## ScNi (Pm-3m, no. 221)
DFT (r2SCAN) results
shear modulus μ: 48.9 GPa
elastic modulus: 129 GPa
Poisson ratio: 0.32
crystallographic density D_x: 5.53 g/cm^3
K: 117 GPa
A^U: 0.01

## C5H7ClN2NiO4 (Pna21, no. 33)
r2SCAN+rVV10 results
shear modulus μ: 13.7 GPa
elastic modulus: 35.1 GPa
Poisson ratio: 0.29
crystallographic density D_x: 2.00 g/cm^3
K: 21.7 GPa
A^U: 4.0

## Ba4PtAg2 (C2/m)
DFT (r2SCAN) results
shear modulus μ: 10.6 GPa
elastic modulus: 27.2 GPa
Poisson ratio: 0.28
crystallographic density D_x: 5.69 g/cm^3
K: 19.2 GPa
A^U: 0.83

## Pd6CuAg2 (C2/m, no. 12)
DFT (r2SCAN) results
shear modulus μ: 48.2 GPa
elastic modulus: 131 GPa
Poisson ratio: 0.36
crystallographic density D_x: 11.2 g/cm^3
K: 159 GPa
A^U: 1.5

## Mn2Ir4GaGe (R-3m)
DFT (r2SCAN) results
shear modulus μ: 95 GPa
elastic modulus: 252 GPa

## C14H12N2O6Zn (C2/c, no. 15)
r2SCAN+rVV10 results
shear modulus μ: 9.9 GPa
elastic modulus: 26.7 GPa
Poisson ratio: 0.35
crystallographic density D_x: 1.91 g/cm^3
K: 28.4 GPa
A^U: 3.7

## Pb3Cu2O4 (Im-3m, no. 229)
r2SCAN+U results
shear modulus μ: 6.8 GPa
elastic modulus: 19.1 GPa

## TlCu3Se2 (C2/m)
DFT (r2SCAN) results
shear modulus μ: 16.3 GPa
elastic modulus: 43.7 GPa
Poisson ratio: 0.34
crystallographic density D_x: 7.78 g/cm^3
K: 44.9 GPa
A^U: 1.1

## SrTiF6 (R-3, no. 148)
DFT (r2SCAN) results
shear modulus μ: 8.7 GPa
elastic modulus: 14.0 GPa
Poisson ratio: -0.20
crystallographic density D_x: 3.05 g/cm^3
K: 1.1 GPa
A^U: 19

## BaNiTiS3 (Cmcm, no. 63)
DFT (r2SCAN) results
shear modulus μ: 45.7 GPa
elastic modulus: 114 GPa
Poisson ratio: 0.25
crystallographic density D_x: 4.84 g/cm^3
K: 75.8 GPa
A^U: 0.33

## Ca2Au2Zn (Immm, no. 71)
DFT (r2SCAN) results
shear modulus μ: 21.9 GPa
elastic modulus: 58.9 GPa
Poisson ratio: 0.34
crystallographic density D_x: 7.82 g/cm^3
K: 61.6 GPa
A^U: 0.94

## MnFePt6 (P4/mmm, no. 123)
DFT (r2SCAN) results
shear modulus μ: 93.4 GPa
elastic modulus: 248 GPa
Poisson ratio: 0.33
crystallographic density D_x: 17.9 g/cm^3
K: 237 GPa
A^U: 0.43

## Sr3Ru2Sn7 (Cmmm)
DFT (r2SCAN) results
shear modulus μ: 21.5 GPa
elastic modulus: 57.7 GPa
Poisson ratio: 0.34
crystallographic density D_x: 6.71 g/cm^3
K: 60.8 GPa
A^U: 0.48

## GaSb3(PO4)6 (R3, no. 146)
DFT (r2SCAN) results
shear modulus μ: 51.6 GPa
elastic modulus: 125 GPa
Poisson ratio: 0.21
crystallographic density D_x: 3.79 g/cm^3
K: 71.8 GPa
A^U: 0.47

## Y3IrS2 (I4/mmm)
DFT (r2SCAN) results
shear modulus μ: 45.7 GPa
elastic modulus: 117 GPa
Poisson ratio: 0.28
crystallographic density D_x: 6.48 g/cm^3
K: 89.5 GPa
A^U: 0.58

## BaPt3In4 (P4/mmm)
DFT (r2SCAN) results
shear modulus μ: 25.4 GPa
elastic modulus: 69.7 GPa
Poisson ratio: 0.37
crystallographic density D_x: 10.5 g/cm^3
K: 89.8 GPa
A^U: 0.20

## V23C6 (Fm-3m, no. 225)
DFT (r2SCAN) results
shear modulus μ: 112 GPa
elastic modulus: 291 GPa
Poisson ratio: 0.30
crystallographic density D_x: 6.28 g/cm^3
K: 238 GPa
A^U: 0.06

## Pd5CuAl4 (P4/mmm, no. 123)
DFT (r2SCAN) results
shear modulus μ: 48.9 GPa
elastic modulus: 134 GPa
Poisson ratio: 0.37
crystallographic density D_x: 8.37 g/cm^3
K: 172 GPa
A^U: 4.1

## CaY2Se2S2 (P2/m, no. 10)
r2SCAN+rVV10 results
shear modulus μ: 34.1 GPa
elastic modulus: 83.4 GPa
Poisson ratio: 0.22
crystallographic density D_x: 3.91 g/cm^3
K: 49.4 GPa
A^U: 0.41

## Ca2CrNbO6 (P21/c, no. 14)
DFT (r2SCAN) results
shear modulus μ: 104 GPa
elastic modulus: 262 GPa

## Ni3CuGe3Si (Pm, no. 6)
DFT-PBEsol results
shear modulus μ: 53 GPa
elastic modulus: 142 GPa

## K3NaBe2F8 (P-3m1, no. 164)
DFT (r2SCAN) results
shear modulus μ: 22.6 GPa
elastic modulus: 56.9 GPa
Poisson ratio: 0.26
crystallographic density D_x: 2.68 g/cm^3
K: 39.1 GPa
A^U: 0.57

## FeRh2Cu (P4/mmm, no. 123)
DFT (r2SCAN) results
shear modulus μ: 77.3 GPa
elastic modulus: 206 GPa
Poisson ratio: 0.34
crystallographic density D_x: 10.4 g/cm^3
K: 209 GPa
A^U: 1.9

## PbSn3Se4 (Pm, no. 6)
r2SCAN+rVV10 results
shear modulus μ: 19 GPa
elastic modulus: 47 GPa